r2SCAN, for the best-conducting or the mean polarisation gives AgIBr in Cm, monoclinic (wavelength: 700, thickness: 10) a lowest plasmon excitation energy (polarization-averaged or polarized along the best-conducting direction) of 3.07 eV and a photon energy at which the interband ε2 reaches 1 for the best-conducting or the mean polarization of 0.72 eV.